Compound  Space group  System  Method  Remark  Result
Sr2CN2Cl2  C2/m, no. 12  Sr_i center  HSE06 hybrid DFT  further charges may be stable  (0/2+) level relative to the valence band maximum 3.96 eV; (0/2+) level's depth below the conduction band minimum 1.50 eV
BiLaO3  R3c, no. 161  -  r2SCAN meta-GGA  -  calculated smallest direct gap 3.82 eV; calculated band gap including spin-orbit coupling 3.23 eV
LaSe (100) [Fm-3m]/CoB (001) [Pnma] interface  -  -  r²SCAN+rVV10  -  W_sep 2.37 J/m^2; shortest distance across the interface 2.34 Å; ΔΦ (LaSe relative to CoB) -3.01 eV
Pt4Ti4SiGe3  P-43m, no. 215  -  r2SCAN meta-GGA  -  enthalpy of formation -1.01 eV/atom
Hf5MnN6  C2/m, no. 12  -  r2SCAN meta-GGA  -  n(Mn 3d) per atom summed over filled states 5.4; EF-referenced center of mass of the occupied Mn 3d partial DOS -3.36 eV; n(Hf 5d) per atom summed over filled states 2.3; EF-referenced center of mass of the occupied Hf 5d partial DOS -4.84 eV; n(N 2p) per atom summed over filled states 4.2; EF-referenced center of mass of the occupied N 2p partial DOS -5.61 eV
ZnCdTe2  Cm, no. 8  -  HSE06 hybrid DFT  -  optical dielectric constant 7.09; real part of the refractive index 2.66; linear birefringence 0.032; below-gap reflectance 0.206; electronic polarisability 20.0 Å³ per formula unit
Ni15Fe4Nb  P4/mmm, no. 123  -  r2SCAN meta-GGA  -  niobium electric field gradient (Vzz) 0.80 ×10²¹ V/m²; quadrupole asymmetry parameter for niobium 0.00; absolute value of the nuclear quadrupole coupling constant of niobium 6.20 MHz; highest Nb NQR frequency 1.03 MHz
EuBr2·H2O  Pnma, no. 62  -  r2SCAN meta-GGA  -  m(Eu) 6.83 μB